{"formula": "lithium zinc aluminum selenide (LiZn2AlSe4)", "sg": "I-42m, no. 121", "xc": "r2SCAN meta-GGA", "energy of the cheapest swap of two unlike atoms [eV]": 0.27}
{"formula": "CsTh2P3", "sg": "P-3m1", "case": "elements: metals", "xc": "r2SCAN+rVV10", "energy of the cheapest swap of two unlike atoms [eV]": 4.69}
{"formula": "cobalt platinum nitride (Co2Pt2N)", "sg": "I4/mmm, no. 139", "case": "elements: metals", "xc": "r2SCAN meta-GGA", "energy of the cheapest swap of two unlike atoms [eV]": 1.16}
{"formula": "PbFe7(SO4)8(OH)7·H2O", "sg": "P1, no. 1", "case": "elements: metals", "xc": "r2SCAN+U+rVV10", "energy of the cheapest swap of two unlike atoms [eV]": 0.55}